Calculated properties

crystal & symmetry & system & functional & result \\
\hline
Co2GaAl (110) & Fm-3m & 4.0-Å-thick slab & PBEsol+DMFT & largest long-lived d-shell local moment in the paramagnetic state 0.593 Bohr magnetons; highest instantaneous on-site magnetic moment of the d electrons 1.461 Bohr magnetons; mass enhancement m*/m 2.151 \\
kagome iron germanide & - & biaxially strained by -1.5% in the (10-10) plane & PBEsol+DMFT & largest long-lived d-shell local moment in the paramagnetic state 1.193 Bohr magnetons; highest instantaneous on-site magnetic moment of the d electrons 2.005 Bohr magnetons; mass enhancement m*/m 2.784 \\
diiron boride & I4/mcm & - & PBEsol+DMFT & largest long-lived d-shell local moment in the paramagnetic state 0.856 Bohr magnetons; highest instantaneous on-site magnetic moment of the d electrons 1.929 Bohr magnetons \\
Mn2CoAl3 & P4/mmm & +3% biaxial strain in (001), no Poisson relaxation & PBEsol+DMFT & largest long-lived d-shell local moment in the paramagnetic state 2.418 Bohr magnetons; highest instantaneous on-site magnetic moment of the d electrons 2.873 Bohr magnetons \\
Ti2Br3ClI2 & Pm & - & PBEsol+DMFT & largest long-lived d-shell local moment in the paramagnetic state 0.622 Bohr magnetons; highest instantaneous on-site magnetic moment of the d electrons 1.488 Bohr magnetons; mass enhancement m*/m 1.700 \\
WC-type MoN & P-6m2 & +1.5% shear strain between [1-100] and [11-20] & PBEsol+DMFT & largest long-lived d-shell local moment in the paramagnetic state 0.083 Bohr magnetons; highest instantaneous on-site magnetic moment of the d electrons 1.697 Bohr magnetons; mass enhancement m*/m 1.112 \\
TaVO5 & Pmc21 & neutral O vacancy (site 2 of 5), 28-atom cell & PBEsol+DMFT & largest long-lived d-shell local moment in the paramagnetic state 0.468 Bohr magnetons; highest instantaneous on-site magnetic moment of the d electrons 1.542 Bohr magnetons \\
Ti3MoCo2Si2Ge & Imm2 & - & PBEsol+DMFT & largest long-lived d-shell local moment in the paramagnetic state 0.202 Bohr magnetons; highest instantaneous on-site magnetic moment of the d electrons 1.711 Bohr magnetons; mass enhancement m*/m 1.296 \\
Co3PtPd2 (100) & C2/m & 16.4-Å-thick slab & PBEsol+DMFT & largest long-lived d-shell local moment in the paramagnetic state 1.846 Bohr magnetons; highest instantaneous on-site magnetic moment of the d electrons 1.963 Bohr magnetons \\
TaCoCu4 & F-43m & - & PBEsol+DMFT & largest long-lived d-shell local moment in the paramagnetic state 0.275 Bohr magnetons; highest instantaneous on-site magnetic moment of the d electrons 1.486 Bohr magnetons; mass enhancement m*/m 1.262 \\
Pd6NiAu2Sn6 & P3m1 & - & PBEsol+DMFT & largest long-lived d-shell local moment in the paramagnetic state 0.120 Bohr magnetons; highest instantaneous on-site magnetic moment of the d electrons 0.993 Bohr magnetons \\
Hf2TaV3C4 & P-3m1 & - & PBEsol+DMFT & largest long-lived d-shell local moment in the paramagnetic state 0.741 Bohr magnetons; highest instantaneous on-site magnetic moment of the d electrons 1.910 Bohr magnetons; mass enhancement m*/m 1.788 \\